Cd2SeTe in R3m by DFT-PBE -> unit-cell volume (hexagonal axes) 397.3 Å³, number of formula units Z 3, volume per atom 33.11 Å³
BiNiReO₆ in P1̄ by r²SCAN+U -> unit cell volume (Z = 2) 275.8 Å³